Computed values

formula & symmetry & case & theory & remark & result \\
\hline
Pt6CoFe5 & Immm & - & PBEsol+DMFT & - & largest persistent d-electron local moment in the paramagnet 2.723 μ_B; instantaneous d-shell moment (maximum over sites) 2.912 μ_B \\
wurtzite aluminum nitride & - & molybdenum interstitial defect, in the growth that favours it most & r²SCAN with HSE06 band edges & further charges may be stable & formation energy in the +4 charge state with the Fermi level at the valence band maximum 0.91 eV; formation energy in the +3 charge state with the Fermi level at the valence band maximum 1.65 eV; formation energy in the +2 charge state with the Fermi level at the valence band maximum 3.89 eV; formation energy in the +1 charge state with the Fermi level at the valence band maximum 6.38 eV; formation energy in the 0 charge state with the Fermi level at the valence band maximum 10.12 eV \\
Sn2NiZr3Hf3 & P-62m & - & DFT (r2SCAN) & - & mean Bader atomic volume of hafnium 18.7 Å³; mean Bader atomic volume of zirconium 17.7 Å³; mean Bader atomic volume of nickel 21.5 Å³; mean Bader atomic volume of tin 29.6 Å³ \\
ScV3O6 & R3 & - & MACE-MPA-0 (machine-learned potential) & - & volume per atom 11.0 Å³ per atom \\
rutile titanium dioxide & - & hydrogen interstitial defect paired with a niobium substitutional on titanium & hybrid DFT (HSE06) & sensitive to the host's soft mode & metastable ε(+/2+) − E_v 3.19 eV; metastable E_c − ε(+/2+) 0.20 eV; metastable ε(0/+) − E_v 3.16 eV; metastable E_c − ε(0/+) 0.23 eV \\
TiRuPtAl & P4mm & - & DFT-PBEsol & - & Debye temperature derived from elastic moduli 388.8 K \\
Nb2CrO6 & C2/c & at 300 K & r²SCAN+U & - & size of cubic forces relative to harmonic forces in per cent for classical thermal motion 15; 4ph percentage of the scattering rate of heat-carrying modes 7; off-diagonal contribution to lattice thermal conductivity in percent 9 \\
GaMgCa2N & P4/mmm & - & DFT (r2SCAN) & - & L* 62; a* coordinate in CIELAB color space 10; CIELAB yellow-blue coordinate b* -7; metric chroma C*_ab 12 \\
Bi6AuAg & R-3 & - & r²SCAN+rVV10 & - & Au–Bi nearest-neighbor distance 2.89 Å; Ag–Bi nearest-neighbor distance 2.92 Å \\
W2NiCoAs4 & P-3m1 & - & hybrid DFT (HSE06) & - & wavenumber of the lowest-lying optical phonon at the Brillouin zone centre (negative if imaginary) 84.14 cm-1 \\
VPbAsO6 & P312 & neutral vanadium interstitial, 27-atom cell, from the pure elements & DFT (r2SCAN) & doubtful: the run may have ended in a false, metastable or unconverged electronic or spin state & formation enthalpy -3.11 eV \\
Ti4SiN2 & Cmcm & - & hybrid DFT (HSE06) & - & calculated energy band gap 0.00 eV \\
SrRu2Ge2 & I4/mmm & - & DFT (r2SCAN) & - & volume per atom 19.3 Å³ per atom \\
half-Heusler HfCoBi & F-43m & - & DFT (r2SCAN) & - & energy offset between the first and second valence bands 0.00 eV \\
Sr2MgWO6 & I4/m & Mg on W's site & r²SCAN with HSE06 band edges & further charges may be stable & no-phonon line energy for electron trapping by the defect in charge state -3 2.20 eV; lattice relaxation energy for electron capture by the -3 charge state 1.02 eV; mean phonon energy of the q → q − 1 electron-capture transition with q = -3 54 meV; lower bound on the Huang–Rhys factor S for electron capture in charge state -3 18.8; classical barrier for electron capture by multiphonon emission at a center of charge -3 0.34 eV; photoluminescence peak energy for radiative recombination of a conduction-band electron with the defect in charge state -3 1.18 eV \\
Zr3Mg5 & Cmmm & - & DFT (r2SCAN) & - & free-carrier plasma frequency 2.50 eV; rms electron group velocity at E_F 2.82 ×10⁵ m/s; electrical resistivity times electron MFP 24.3 ×10⁻¹⁶ Ω m²; minimum plasma energy ħω_p 1.79 eV; highest plasma frequency ω_p in any direction 3.25 eV; resistivity scaling figure of merit ρλ for the best axis 15.5 ×10⁻¹⁶ Ω m² \\